Within r²SCAN, non-crystalline Si0.38B0.32Al0.3O1.69 (remark: a learned potential made the glass) is found to have a static dielectric constant of 4.947.
Within r2SCAN+U, KCoFeP2O8 (space group P21/c, #14) is found to have an enthalpy of formation of -2.3 eV atom⁻¹.
The (100) surface of CaRhNiSi2 (space group I-4m2) (5.9 Å film) was studied in r2SCAN+rVV10, where its specific surface energy equals 1.8 J m-2.
Within HSE06, Ru replacing Sn in rutile SnO2 (remark: further charges may be stable) is found to have a zero-phonon line energy E_ZPL for capture of an electron by the defect with charge +1 of 1.57 eV, a lattice reorganization energy λ (e⁻ capture, initial q = +1) of 0.66 eV, an average phonon energy for electron capture in charge state +1 of 78 meV, a lower bound on the electron–phonon coupling strength (Huang–Rhys S) for electron capture at defect charge +1 of 8.4, a classical barrier for nonradiative electron capture in the +1 charge state of 0.31 eV and an emission peak energy for radiative electron capture in charge state +1 of 0.91 eV.
Within r²SCAN, NiAs-type BiRh is found to have a modulus of elasticity in shear of 47 GPa and a Young's modulus E of 125 GPa.
Within PBEsol, the (110) surface of RuCuZn2 (space group Fm-3m) (4.2 Å film) is found to have a vacuum work function of 4.5 eV.
MnSeF (space group P3m1) was studied in r2SCAN+rVV10, where its slope of ln(magnetic moment) vs. ln(volume) equals 0.12 and its B equals 29.6 GPa.
Within r2SCAN+rVV10 shifted to the HSE06 gap, BiNdNa2Te4 (space group P2/m, #10) is found to have a static refractive index n(0) of 3.07, an optical permittivity ε_opt of 9.42, a refractive index at 589 nm of 3.84, a long-wavelength birefringence of 0.269, a Δn(589 nm) of 0.694 and an absorption threshold for vertical transitions at α = 1 μm⁻¹ of 2.13 eV.
Within r²SCAN, Zn3AuCa2 (space group Cm, #8) is found to have an elastic constant C11 of 88.0 GPa, an elastic constant C12 of 42.2 GPa, an elastic constant C13 of 37.7 GPa, an elastic constant C22 of 107 GPa, an elastic constant C23 of 44.2 GPa and an elastic constant C33 of 80.9 GPa.
Mg on Ga's site in Ba2InGaO5 (space group Imma) (in the growth that favours it most) was studied in r2SCAN with HSE06 band edges (remark: further charges may be stable), where its E_form at the VBM (q = +1) equals 1.11 eV and its E_form at the VBM (q = -1) equals 1.19 eV.
Within PBEsol, CsHgInI6 (space group P312) is found to have a frequency of the lowest Γ-point optical mode (negative values denote imaginary frequencies) of 19.49 1/cm, an average high-frequency dielectric constant of 4.249 and a long-wavelength refractive index n_∞ averaged over polarisation directions of 2.061.
Within r²SCAN, Al2Zn2La (space group P4/mmm, #123) is found to have an enthalpy of formation of -0.5 eV atom⁻¹.
Within r2SCAN+rVV10, PuK3Br7 (space group Cm, #8) is found to have a μ_0M_s of 0.12 T.
Within r2SCAN+rVV10, RbUTe2Cl (space group P21/m) is found to have a total spin magnetic moment with spin-orbit coupling of 1.91 μB per formula unit.
Within rSCAN, Sr2Zn3 (space group P-3m1) is found to have a mean density of states in a window of roughly ±0.2 eV centred on E_F of 0.708 states/eV per atom.
Al3Ga3P2Sb4 (space group P3m1, #156) was studied in LAK (remark: doubtful: it includes the strain energy of another functional's geometry), where its enthalpy of formation equals -0.3 eV atom⁻¹.